Formula	Symmetry	System	Functional	δIS (Ru, rel. to Ru metal) [mm/s]	Ru Mössbauer quadrupole coupling constant e²qQ [mm/s]	EFG Vzz (Ru) [×10²¹ V/m²]	η of the EFG at Ru
CaRu2Al10	Cmcm	99Ru Mössbauer spectrum	r²SCAN	-0.33	0.25	3.23	0.53